{"formula": "orthorhombic Pd5NiGe3", "sg": "Amm2", "xc": "TPSS", "unit cell volume [Å³]": 260.6, "number of formula units Z": 2}
{"formula": "Cd5OS4", "sg": "I-4m2", "xc": "r²SCAN+D4", "volume of the unit cell (Z = 2) [Å³]": 457.8}
{"formula": "delta-SnAu", "sg": "P63/mmc", "xc": "OFR2", "unit-cell volume (4 atoms) [Å³]": 90.29}
{"formula": "monoclinic MgNiO3", "sg": "C2/m", "xc": "r²SCAN+rVV10", "volume of the conventional unit cell (Z = 4) [Å³]": 198.6}